Simulation summary

[MACE-MPA-0 (machine-learned potential)] rhombohedral AlGaMgO₄ in R3m: unit-cell volume (hexagonal axes) = 223.4 Å³, number of atoms in the cell = 21
[BEEF-vdW] FeAs2 in Pnnm: conventional cell volume (Z = 2) = 92.89 Å³, volume per atom = 15.48 Å³